Calculated properties

crystal	symmetry	case	functional	result
La3In5O12	Ia-3d	-	r2SCAN	ratio of bulk to shear moduli (K/G) 2.47; P-wave velocity VP 5.55 km/s; S-wave velocity VS 2.85 km/s; Debye velocity 3.19 km/s; ΘD 385 K; minimum lattice thermal conductivity κ_min 1.0 W m⁻¹ K⁻¹
trigonal NiIrCl6	P-31c, No. 163	-	r²SCAN+U+rVV10	EFG Vzz (Ni) 0.35 ×10²¹ V/m²; (Vxx − Vyy)/Vzz at the Ni site 0.00; magnitude of e²qQ/h at the Ni site 1.37 MHz; highest nuclear quadrupole resonance frequency of nickel 0.686 MHz; EFG Vzz (Cl) 17.3 ×10²¹ V/m²; (Vxx − Vyy)/Vzz at the Cl site 0.80
monoclinic discandium trisulfide	C2/c, No. 15	-	r²SCAN shifted to the HSE06 gap	calculated absorption onset energy minus bandgap 0.52 eV; absorption threshold for vertical transitions at α = 10 μm⁻¹ 3.02 eV; 589 nm absorption coefficient due to k-conserving transitions 0.00 per μm; theoretical maximum power conversion efficiency of a 0.5 μm thick solar cell from direct absorption 9.8 %
K4InI3Br2	C2/m	+3% uniaxial strain along [010], other dimensions held	HSE06	calculated minimum direct energy gap 3.472 eV
Ba4La2Cu6O13	Fmmm	-	r2SCAN	energy above the hull (EAH) 2 meV per atom; E_coh per atom 5.12 eV/atom; crystal density 6.43 g/cc
trigonal lithium rubidium molybdate	P31c, No. 159	-0.5% biaxial strain in the (0001) plane	HSE06+BSE	lowest direct exciton binding energy 3.176 eV; photon energy of the first optically allowed exciton resonance 4.210 eV; refractive index n at 589 nm with electron-hole interaction 1.723
hexagonal KPtSi	P6_3/mmc, No. 194	-	r2SCAN	volume per atom 25.4 Å³/atom
GaAlSe2	P-6m2	-	HSE06+D3	calculated minimum direct energy gap 2.396 eV; G_Hill 15.27 GPa; modulus of elasticity (Hill average) 38.20 GPa; stiffness matrix element C11 98.57 GPa; stiffness matrix element C12 25.14 GPa; stiffness matrix element C13 6.12 GPa